DFT results

At the r2SCAN level, cubic Co₂NbGa in Fm3̄m, #225 shows a volume of the unit cell of 207.8 Å³ and a number of formula units Z of 4.

According to r²SCAN+rVV10, orthorhombic MgCd₃Te₄ in Amm2, #38 has a volume of the conventional unit cell of 551.5 Å³ and a number of formula units Z of 2.

According to r2SCAN, orthorhombic Zr₃SnC in Cmcm, #63 has a cell volume V of 380.8 Å³, a number of formula units Z of 4 and a volume per atom of 19.04 Å³.

According to r²SCAN+rVV10, triclinic C₁₀H₄O₂S₄ in P1̄, #2 has a unit cell volume (40 atoms) of 503.2 Å³.

According to vdW-DF2, rhombohedral Cd₄HgS₂Se₃ in R3m, #160 has a unit cell volume (hexagonal axes) of 926.1 Å³, a number of atoms in the cell of 30 and a volume per atom of 30.87 Å³.

At the r2SCAN level, tetragonal Ba₂TiPbO₆ in P4/mmm, #123 shows a conventional cell volume of 142.5 Å³ and a number of atoms in the cell of 10.

According to r2SCAN, LuNi4B in P6/mmm has a unit-cell volume (Z = 2) of 141.8 Å³ and a volume per atom of 11.82 Å³.

According to PBEsol, monoclinic C₄Nb₅Mo₃ in Cm, #8 has a cell volume (Z = 2) of 316.8 Å³.